Computed values

Calculations on ZrSe₂ (#186) with LDA yield a cell volume V of 143.8 Å³ and a number of formula units Z of 2. With r²SCAN+D3(BJ), we obtain for Al₂Ge₂O₇ (#12) a unit cell volume of 233.1 Å³, a number of atoms in the cell of 22 and a volume per atom of 10.60 Å³. With r²SCAN, we obtain for HfNiBC (Pm) a volume of the unit cell of 43.56 Å³, a number of atoms in the cell of 4 and a volume per atom of 10.89 Å³. Calculations on Mg₃As₂ (#224) with PET-OMat-S (machine-learned potential) yield a unit-cell volume (Z = 2) of 240.7 Å³ and a volume per atom of 24.07 Å³. With r²SCAN+D3(BJ)-ATM, we obtain for Ca₂LaBiO₆ (#12) a unit cell volume (Z = 2) of 301.1 Å³ and a volume per atom of 15.05 Å³. Calculations on SrCoCuZn (#160) with PBEsol yield a unit cell volume (hexagonal axes, 12 atoms) of 231.3 Å³. Calculations on Bi₂FePdO₆ (#6) with r²SCAN+U+rVV10 yield a unit cell volume of 526.4 Å³, a number of atoms in the cell of 40 and a volume per atom of 13.16 Å³. Calculations on NbNOF₆ (#2) with r²SCANh yield a volume of the unit cell (18 atoms) of 250.2 Å³ and a volume per atom of 13.90 Å³. Calculations on VRh3 (Pm-3m) with TPSS yield a volume of the unit cell (Z = 1) of 53.88 Å³ and a volume per atom of 13.47 Å³. With r²SCAN, we obtain for Mn₃Fe₃SiP₂ (#174) a cell volume V (Z = 1) of 104.3 Å³. Calculations on BaGd2CrO5 (Immm) with r²SCAN+U yield a unit-cell volume (Z = 2) of 250.6 Å³ and a volume per atom of 13.92 Å³. Calculations on InTi₇NbSi₁₅O₄₈ (#1) with r²SCANh yield a unit cell volume of 852.5 Å³ and a number of atoms in the cell of 72. Calculations on CsKTe (#216) with vdW-DF2 yield a unit-cell volume (12 atoms) of 660.7 Å³ and a volume per atom of 55.06 Å³. With r²SCAN, we obtain for RaSnWO₆ (#11) a conventional cell volume (Z = 2) of 278.6 Å³ and a volume per atom of 15.48 Å³. Calculations on ZnIn₂Se₄ (#227) with r²SCAN+rVV10 yield a unit cell volume of 1375 Å³, a number of formula units Z of 8 and a volume per atom of 24.55 Å³. Calculations on Cs₆TeS (#44) with r²SCAN+rVV10 yield a unit-cell volume of 979.2 Å³ and a number of formula units Z of 2.